Computed values

HSE06 run on cubic Cu3Ta (Fm-3m) finished: unit cell volume = 211.7 Å³, number of formula units Z = 4, volume per atom = 13.23 Å³